Calculated properties

crystal & space group & functional & remark & result \\
\hline
La5NS4 & #166 & DFT-PBEsol & - & conventional cell volume (hexagonal axes, 30 atoms) 691.0 Å³ \\
Ge2N3H & #36 & r2SCAN+rVV10 & - & conventional cell volume (Z = 4) 272.9 Å³ \\
Zr2TiO6 & #136 & DFT-r2SCAN & - & conventional cell volume 216.0 Å³; number of formula units Z 2 \\
Mg2HgZnTe4 & R3m & DFT-PBE & - & conventional cell volume (hexagonal axes) 810.9 Å³; number of formula units Z 3 \\
SnZn2O3 & #156 & DFT-PBE & - & conventional cell volume (12 atoms) 174.4 Å³; volume per atom 14.53 Å³ \\
InAl2Sb3 & #119 & DFT (LDA) & - & conventional cell volume 359.8 Å³; number of formula units Z 2 \\
BaLaNi4In4 & #10 & DFT-PBEsol & - & conventional cell volume (Z = 1) 208.9 Å³ \\
Cu2CrScO4 & C2/m & DFT-PBEsol & - & conventional cell volume (Z = 2) 185.8 Å³; volume per atom 11.61 Å³ \\
Mg2PtO4 & Cmmm & DFT-r2SCAN & - & conventional cell volume 154.3 Å³; number of formula units Z 2 \\
InB6N7 & #42 & PBE+D3(BJ) & - & conventional cell volume (56 atoms) 553.7 Å³ \\
C & #69 & r2SCAN+rVV10 & - & conventional cell volume 70.24 Å³; number of atoms in the cell 8 \\
Cd2AlBiO6 & #146 & DFT-PBEsol & - & conventional cell volume (hexagonal axes) 371.7 Å³; number of atoms in the cell 30 \\
InAuO & #123 & RPBE & - & conventional cell volume (3 atoms) 57.01 Å³ \\
Mg4RhAg3 & #123 & DFT-r2SCAN & - & conventional cell volume 137.0 Å³; number of atoms in the cell 8; volume per atom 17.12 Å³ \\
AgNi2VSe4 & P-42m & DFT-r2SCAN & - & conventional cell volume (Z = 1) 184.2 Å³ \\
ScHfRuCu & #216 & SOGGA & - & conventional cell volume 259.8 Å³; number of atoms in the cell 16; volume per atom 16.23 Å³ \\
Lu2S2Se & #71 & r2SCAN+SOC & - & conventional cell volume 255.6 Å³; number of formula units Z 2 \\
Ba2CuO3 & #71 & r2SCAN+rVV10 & - & conventional cell volume 201.7 Å³; number of formula units Z 2 \\
BaSrTiSnO6 & #82 & rigid-ion Morse (force field) & doubtful & conventional cell volume (Z = 2) 261.6 Å³ \\
tetragonal spinel CuMn2O4 & - & DFT-r2SCAN & - & conventional cell volume 286.7 Å³; number of atoms in the cell 28 \\
AuI & P42/ncm & PET-OMATPES (a learned potential that was trained on r2SCAN), at its own relaxed structure and not DFT's & - & conventional cell volume (Z = 4) 274.2 Å³ \\
Ba3FeS5 & Pnma & r2SCAN+rVV10 & - & conventional cell volume (Z = 4) 962.3 Å³ \\
Cr6SnP & #200 & vdW-DF-cx & - & conventional cell volume 98.45 Å³; number of atoms in the cell 8 \\
Zr2TiSnN4Cl4 & #42 & r2SCAN+D3(BJ) & - & conventional cell volume (48 atoms) 906.7 Å³ \\